Calculated properties

At the r²SCAN+rVV10 level, Co2Se2ICl [No. 25] shows a conventional cell volume of 128.5 Å³ and a number of formula units Z of 1.
According to r²SCAN+rVV10, LiCdGaS3 [No. 58] has a unit cell volume of 507.4 Å³ and a number of atoms in the cell of 24.
According to DFT-PBEsol, MgAg2Sn [No. 123] has a cell volume V of 75.55 Å³ and a number of atoms in the cell of 4.
According to rev-vdW-DF2, Lu2S3 [No. 166] has a unit-cell volume (hexagonal axes, 15 atoms) of 372.6 Å³.
At the DFT (LDA) level, Mo6GaSb [No. 200] shows a conventional cell volume of 122.4 Å³ and a number of formula units Z of 1.
According to PET-OMat-S (machine-learned potential), Ti2CN [No. 187] has a volume of the unit cell (Z = 1) of 46.80 Å³.
According to DFT-PBEsol, MgSiN2 [No. 166] has a unit cell volume (hexagonal axes) of 155.6 Å³ and a number of atoms in the cell of 12.
At the DFT-r2SCAN level, Ba2Pd(PO4)2 [No. 12] shows a volume of the conventional unit cell (Z = 2) of 425.1 Å³ and a volume per atom of 16.35 Å³.
At the PBE+D3 level, AgCd2GaS4 [Pmn21] shows a volume of the unit cell (16 atoms) of 370.7 Å³.
According to SevenNet-0 (machine-learned potential), La6PtZn5 [Cmmm] has a volume of the conventional unit cell of 630.4 Å³ and a number of formula units Z of 2.
At the DFT-r2SCAN level, NaAsSe2 [Cc] shows a unit cell volume (Z = 4) of 429.3 Å³.
At the GFN1-xTB (tight binding) level, InAl3P4 [P-4m2] shows a volume of the unit cell (8 atoms) of 181.7 Å³ and a volume per atom of 22.72 Å³.
According to DFT-HSE06, Zr3Ga [No. 223] has a unit cell volume (Z = 2) of 166.2 Å³ and a volume per atom of 20.78 Å³.
According to MS-B86bl, Ta2MoSi6 [No. 21] has a cell volume V of 253.2 Å³ and a number of formula units Z of 2.
According to r²SCANh, SrMg2Cl6 [No. 162] has a cell volume V of 227.3 Å³ and a number of atoms in the cell of 9.
According to DFT-r2SCAN, ilmenite-type ZnGeO3 [No. 148] has a volume of the conventional unit cell (hexagonal axes) of 297.3 Å³ and a number of atoms in the cell of 30.
At the DFT-PBEsol level, GeTiO3 [No. 148] shows a cell volume (hexagonal axes) of 423.6 Å³ and a number of formula units Z of 6.
According to DFT-r2SCAN, KPrO2 [R-3m] has a conventional cell volume (hexagonal axes, Z = 3) of 217.3 Å³.
At the HSE03 level, HfPtNiCu [No. 47] shows a unit cell volume of 58.00 Å³ and a number of formula units Z of 1.
According to PET-OMat-S (machine-learned potential), NaSbSe2 [No. 166] has a cell volume (hexagonal axes, Z = 3) of 317.6 Å³.
At the DFT-r2SCAN level, ordered Sc0.5Al0.5N [No. 8] shows a volume of the conventional unit cell of 290.7 Å³, a number of atoms in the cell of 24 and a volume per atom of 12.11 Å³.
At the SevenNet-0 (machine-learned potential) level, BaO [No. 216] shows a volume of the unit cell (8 atoms) of 224.3 Å³.
According to DFT-r2SCAN, LaNiC2 [No. 38] has a volume of the conventional unit cell (Z = 2) of 111.3 Å³.
According to DFT-PBEsol, Ti2NbWC3 [No. 8] has a unit cell volume (Z = 2) of 159.6 Å³.